HSE06 hybrid DFT run on CoSi₂(001)/Si(001) interface with a half-monolayer of Co and interstitial O, 1.69×10¹⁴/cm² (remark: an idealized interface; the same calculation in r2SCAN failed its lab check) finished: shift of the electron barrier (doped less clean) = -0.01 eV
r2SCAN meta-GGA run on B in place of Ge or Si at the interface of CoSi2(001) on Si0.5Ge0.5(001), 0.81×10¹⁴ per cm² (remark: another sort of site lies lower; the Fermi level reaches a band edge; an idealized interface; this method failed its lab check) finished: shift of the electron barrier (doped less clean) = 0.14 eV
r2SCAN meta-GGA run on H_i at the TiN(001)/In₀.₅Ga₀.₅As(001) interface, 0.72×10¹⁴/cm² (remark: the Fermi level reaches a band edge; an idealized interface; this method failed its lab check on Si and Ge) finished: shift of the electron barrier (doped less clean) = 0.21 eV
HSE06 hybrid DFT run on Se in place of Si at the interface of NiSi(100) on Si(111), 1.3×10¹⁴ per cm² (remark: an idealized interface; the same calculation in r2SCAN failed its lab check) finished: shift of the electron barrier (doped less clean) = -0.05 eV